Computed values

| crystal | symmetry | case | method | remark | result |
|---|---|---|---|---|---|
| inverse spinel MgGa2O4 | Imma | Mg_Ga, 4a position with (x, y, z) = (0, 0, 0) | r²SCAN with HSE06 band edges | further charges may be stable | zero-phonon energy for electron capture at a centre of charge 0 3.16 eV; relaxation energy E_rel (electron capture, initial charge 0) 1.20 eV; ⟨ħω⟩ (e⁻ capture, initial q = 0) 59 meV; lower-bound estimate of the Huang–Rhys parameter S for electron trapping in charge state 0 20.3; classical ΔEb for nonradiative electron capture at charge 0 0.80 eV; PL peak position for radiative electron capture by the 0 charge state 1.96 eV |
| Ba2Sc2(B2O5)(BO3)2 | C2/c | N_O, 4e Wyckoff site, (x, y, z) = (0, 0.58, 0.25) | r²SCAN with HSE06 band edges | - | zero-phonon energy for electron capture at a centre of charge 0 3.20 eV; relaxation energy E_rel (electron capture, initial charge 0) 1.20 eV; ⟨ħω⟩ (e⁻ capture, initial q = 0) 96 meV; classical ΔEb for nonradiative electron capture at charge 0 0.84 eV; PL peak position for radiative electron capture by the 0 charge state 2.01 eV; free-to-bound emission linewidth at 300 K (electron capture in charge state 0) 0.82 eV |
| KTbS2 | R-3m | K_Tb | r²SCAN+rVV10 with HSE06 band edges | further charges may be stable | zero-phonon energy for electron capture at a centre of charge -1 2.21 eV; relaxation energy E_rel (electron capture, initial charge -1) 0.55 eV; ⟨ħω⟩ (e⁻ capture, initial q = -1) 23 meV; lower-bound estimate of the Huang–Rhys parameter S for electron trapping in charge state -1 23.5; classical ΔEb for nonradiative electron capture at charge -1 1.28 eV; PL peak position for radiative electron capture by the -1 charge state 1.67 eV |
| HfO2 | Pca21 | Cr on Hf's site | r²SCAN with HSE06 band edges | - | zero-phonon energy for electron capture at a centre of charge 0 4.14 eV; relaxation energy E_rel (electron capture, initial charge 0) 1.19 eV; ⟨ħω⟩ (e⁻ capture, initial q = 0) 70 meV; lower-bound estimate of the Huang–Rhys parameter S for electron trapping in charge state 0 16.9; classical ΔEb for nonradiative electron capture at charge 0 1.83 eV; PL peak position for radiative electron capture by the 0 charge state 2.95 eV |
| K2ZrGe2O7 | C2/c | Ge_Zr | r²SCAN with HSE06 band edges | further charges may be stable | zero-phonon energy for electron capture at a centre of charge +1 4.44 eV; relaxation energy E_rel (electron capture, initial charge +1) 1.67 eV; ⟨ħω⟩ (e⁻ capture, initial q = +1) 48 meV; lower-bound estimate of the Huang–Rhys parameter S for electron trapping in charge state +1 34.9; classical ΔEb for nonradiative electron capture at charge +1 1.16 eV; PL peak position for radiative electron capture by the +1 charge state 2.78 eV |
| Y(SeO3)F | P21/m | interstitial H | r²SCAN with HSE06 band edges | - | zero-phonon energy for electron capture at a centre of charge +1 2.78 eV; classical ΔEb for nonradiative electron capture at charge +1 0.04 eV |
| spinel Si3N4 | - | Cr_Si, 8a position with (x, y, z) = (0.12, 0.12, 0.12) | r²SCAN with HSE06 band edges | - | E_ZPL (hole capture, initial charge -1) 3.35 eV; lattice reorganization energy λ (h⁺ capture, initial q = -1) 0.68 eV; mean energy of the phonons coupled to hole capture by a centre of charge -1 100 meV; lower bound to the Huang-Rhys S factor for hole capture at a centre in charge state -1 6.9; classical activation energy for non-radiative capture of a hole by the defect with charge -1 2.59 eV; emission peak energy for radiative hole capture in charge state -1 2.66 eV |
| Mg2P2Se6 | R-3 | F_Se | r²SCAN+rVV10 with HSE06 band edges | - | zero-phonon energy for electron capture at a centre of charge 0 2.11 eV; relaxation energy E_rel (electron capture, initial charge 0) 0.60 eV; ⟨ħω⟩ (e⁻ capture, initial q = 0) 35 meV; lower-bound estimate of the Huang–Rhys parameter S for electron trapping in charge state 0 17.1; classical ΔEb for nonradiative electron capture at charge 0 0.94 eV; PL peak position for radiative electron capture by the 0 charge state 1.51 eV |
| AlAs | - | As_Al | DFT-HSE06 | - | E_ZPL (hole capture, initial charge 0) 1.15 eV; lattice reorganization energy λ (h⁺ capture, initial q = 0) 0.20 eV; mean energy of the phonons coupled to hole capture by a centre of charge 0 38 meV; lower bound to the Huang-Rhys S factor for hole capture at a centre in charge state 0 5.3; classical activation energy for non-radiative capture of a hole by the defect with charge 0 1.14 eV; emission peak energy for radiative hole capture in charge state 0 0.95 eV |
| NaZnP | P4/nmm | Pm on Na's site | r²SCAN with HSE06 band edges | further charges may be stable | E_ZPL (hole capture, initial charge +1) 1.22 eV; lattice reorganization energy λ (h⁺ capture, initial q = +1) 0.17 eV; emission peak energy for radiative hole capture in charge state +1 1.05 eV; emission bandwidth at 300 K for hole capture by a center of charge +1 0.22 eV |
| C10Cl8 | P21/c | O_Cl, 4e Wyckoff site, (x, y, z) = (0.25, 0.57, 0.26) | r²SCAN+rVV10 with HSE06 band edges | - | E_ZPL (hole capture, initial charge -1) 1.86 eV; lattice reorganization energy λ (h⁺ capture, initial q = -1) 0.13 eV; mean energy of the phonons coupled to hole capture by a centre of charge -1 111 meV; classical activation energy for non-radiative capture of a hole by the defect with charge -1 5.63 eV; emission peak energy for radiative hole capture in charge state -1 1.73 eV; emission bandwidth at 300 K for hole capture by a center of charge -1 0.29 eV |
| double perovskite Ca3WO6 | - | Ca_i | DFT-HSE06 | further charges may be stable | E_ZPL (hole capture, initial charge +1) 4.04 eV; lattice reorganization energy λ (h⁺ capture, initial q = +1) 1.04 eV; mean energy of the phonons coupled to hole capture by a centre of charge +1 78 meV; lower bound to the Huang-Rhys S factor for hole capture at a centre in charge state +1 13.2; classical activation energy for non-radiative capture of a hole by the defect with charge +1 2.17 eV; emission peak energy for radiative hole capture in charge state +1 3.00 eV |
| SrIn2O4 | Pnma | In on Sr's site | DD-RSH-CAM | further charges may be stable | E_ZPL (hole capture, initial charge 0) 3.79 eV; lattice reorganization energy λ (h⁺ capture, initial q = 0) 0.99 eV; mean energy of the phonons coupled to hole capture by a centre of charge 0 55 meV; lower bound to the Huang-Rhys S factor for hole capture at a centre in charge state 0 17.9; classical activation energy for non-radiative capture of a hole by the defect with charge 0 1.97 eV; emission peak energy for radiative hole capture in charge state 0 2.80 eV |
| CaTe2O5 | P21/c | C_O, 4e Wyckoff site, (x, y, z) = (0.48, 0.61, 0.09) | r²SCAN with HSE06 band edges | further charges may be stable | zero-phonon energy for electron capture at a centre of charge +2 2.48 eV; relaxation energy E_rel (electron capture, initial charge +2) 1.46 eV; ⟨ħω⟩ (e⁻ capture, initial q = +2) 60 meV; PL peak position for radiative electron capture by the +2 charge state 1.02 eV; free-to-bound emission linewidth at 300 K (electron capture in charge state +2) 0.77 eV |
| SiS2 | P21/c | As_Si | r²SCAN+rVV10 with HSE06 band edges | - | E_ZPL (hole capture, initial charge -1) 2.13 eV; lattice reorganization energy λ (h⁺ capture, initial q = -1) 0.49 eV; mean energy of the phonons coupled to hole capture by a centre of charge -1 38 meV; lower bound to the Huang-Rhys S factor for hole capture at a centre in charge state -1 12.8; classical activation energy for non-radiative capture of a hole by the defect with charge -1 1.37 eV; emission peak energy for radiative hole capture in charge state -1 1.64 eV |
| SnGe3O8 | Immm | Al_Sn | DFT-HSE06 | further charges may be stable | zero-phonon energy for electron capture at a centre of charge 0 2.70 eV; relaxation energy E_rel (electron capture, initial charge 0) 1.41 eV; ⟨ħω⟩ (e⁻ capture, initial q = 0) 65 meV; lower-bound estimate of the Huang–Rhys parameter S for electron trapping in charge state 0 21.8; classical ΔEb for nonradiative electron capture at charge 0 0.29 eV; PL peak position for radiative electron capture by the 0 charge state 1.29 eV |
| NaErS2 | R-3m | Na_Er | r²SCAN with HSE06 band edges | - | zero-phonon energy for electron capture at a centre of charge -1 2.40 eV; relaxation energy E_rel (electron capture, initial charge -1) 0.49 eV; ⟨ħω⟩ (e⁻ capture, initial q = -1) 25 meV; lower-bound estimate of the Huang–Rhys parameter S for electron trapping in charge state -1 19.2; classical ΔEb for nonradiative electron capture at charge -1 1.88 eV; PL peak position for radiative electron capture by the -1 charge state 1.92 eV |
| InAl2P3 | Cc | O on P's site, site 4a at 0.14 0.09 0.39 | r²SCAN with HSE06 band edges | further charges may be stable | E_ZPL (hole capture, initial charge -1) 1.24 eV; lattice reorganization energy λ (h⁺ capture, initial q = -1) 0.45 eV; mean energy of the phonons coupled to hole capture by a centre of charge -1 24 meV; lower bound to the Huang-Rhys S factor for hole capture at a centre in charge state -1 18.6; classical activation energy for non-radiative capture of a hole by the defect with charge -1 0.35 eV; emission peak energy for radiative hole capture in charge state -1 0.80 eV |
| Mg6TiO8 | Fm-3m | Tm on Mg's site | r²SCAN with HSE06 band edges | further charges may be stable | E_ZPL (hole capture, initial charge 0) 4.60 eV; lattice reorganization energy λ (h⁺ capture, initial q = 0) 0.70 eV; mean energy of the phonons coupled to hole capture by a centre of charge 0 78 meV; lower bound to the Huang-Rhys S factor for hole capture at a centre in charge state 0 8.9; classical activation energy for non-radiative capture of a hole by the defect with charge 0 5.48 eV; emission peak energy for radiative hole capture in charge state 0 3.91 eV |
| alpha-Al2O3 | - | La_Al | r²SCAN with HSE06 band edges | - | zero-phonon energy for electron capture at a centre of charge +1 6.59 eV; relaxation energy E_rel (electron capture, initial charge +1) 1.49 eV; ⟨ħω⟩ (e⁻ capture, initial q = +1) 89 meV; lower-bound estimate of the Huang–Rhys parameter S for electron trapping in charge state +1 16.7; classical ΔEb for nonradiative electron capture at charge +1 4.38 eV; PL peak position for radiative electron capture by the +1 charge state 5.10 eV |
| CdBeTe2 | I-42d | interstitial Cd | r²SCAN+rVV10 with HSE06 band edges | - | E_ZPL (hole capture, initial charge 0) 1.58 eV; lattice reorganization energy λ (h⁺ capture, initial q = 0) 0.20 eV; mean energy of the phonons coupled to hole capture by a centre of charge 0 34 meV; lower bound to the Huang-Rhys S factor for hole capture at a centre in charge state 0 5.8; classical activation energy for non-radiative capture of a hole by the defect with charge 0 2.39 eV; emission peak energy for radiative hole capture in charge state 0 1.38 eV |
| BaGeTeO6 | P-6c2 | F on O's site | r²SCAN with HSE06 band edges | - | E_ZPL (hole capture, initial charge 0) 3.69 eV; lattice reorganization energy λ (h⁺ capture, initial q = 0) 1.64 eV; mean energy of the phonons coupled to hole capture by a centre of charge 0 55 meV; lower bound to the Huang-Rhys S factor for hole capture at a centre in charge state 0 29.6; classical activation energy for non-radiative capture of a hole by the defect with charge 0 0.64 eV; emission peak energy for radiative hole capture in charge state 0 2.05 eV |
| Ba3Ti2O7 | Fmm2 | Al on Ti's site | r²SCAN with HSE06 band edges | - | zero-phonon energy for electron capture at a centre of charge 0 2.92 eV; relaxation energy E_rel (electron capture, initial charge 0) 1.12 eV; ⟨ħω⟩ (e⁻ capture, initial q = 0) 54 meV; lower-bound estimate of the Huang–Rhys parameter S for electron trapping in charge state 0 20.8; classical ΔEb for nonradiative electron capture at charge 0 0.73 eV; PL peak position for radiative electron capture by the 0 charge state 1.81 eV |
| BeGeN2 | Pna21 | Ge_N, 4a position with (x, y, z) = (0.09, 0.63, 0.39) | r²SCAN with HSE06 band edges | further charges may be stable | E_ZPL (hole capture, initial charge -1) 3.08 eV; lattice reorganization energy λ (h⁺ capture, initial q = -1) 0.62 eV; mean energy of the phonons coupled to hole capture by a centre of charge -1 93 meV; lower bound to the Huang-Rhys S factor for hole capture at a centre in charge state -1 6.6; classical activation energy for non-radiative capture of a hole by the defect with charge -1 2.46 eV; emission peak energy for radiative hole capture in charge state -1 2.46 eV |